Computed values

cubic mercury ferrite (space group Fd3̄m) by r2SCAN+U -> unit-cell volume (Z = 8) 683.2 Å³
BaSrOTe (space group P4/mmm) by DFT-LDA -> unit-cell volume (Z = 1) 118.3 Å³, volume per atom 29.57 Å³
monoclinic Mo₄N₁₆Na₃Si₄Ti₃ (space group Pm) by DFT (r2SCAN) -> unit-cell volume 312.0 Å³, number of formula units Z 1
orthorhombic GeHf₂Si (space group Pmn2₁) by AM05 -> unit-cell volume 137.5 Å³, number of formula units Z 2, volume per atom 17.19 Å³